Calculated properties

Compound  Space group  Functional  Result
Ga2 O5 Ta1  No. 29  r2SCAN meta-GGA  calculated smallest direct gap 3.29 eV
Tl5LaSe4  C2/m  HSE06 hybrid DFT  calculated smallest direct gap 1.65 eV; calculated SOC-corrected band gap 0.67 eV; calculated direct band gap with SOC 1.40 eV
Al1 Ga1 Mg1 O4  No. 74  r2SCAN meta-GGA  calculated smallest direct gap 4.75 eV
B1 Cl4 Na1  No. 121  HSE06 hybrid DFT  calculated smallest direct gap 7.18 eV; calculated SOC-corrected band gap 6.75 eV
CmCO  No. 12  HSE06 hybrid DFT  calculated smallest direct gap 3.85 eV; calculated SOC-corrected band gap 3.36 eV
Bi1 Na3 Np2 Se6  No. 12  HSE06 hybrid DFT  calculated smallest direct gap 2.48 eV
UH₁₂C₈O₆  No. 2  HSE06 hybrid DFT  calculated smallest direct gap 4.48 eV; calculated SOC-corrected band gap 4.22 eV; calculated direct band gap with SOC 4.22 eV
LiBC4N4  P-43m  HSE06 hybrid DFT  calculated smallest direct gap 8.13 eV; calculated SOC-corrected band gap 8.02 eV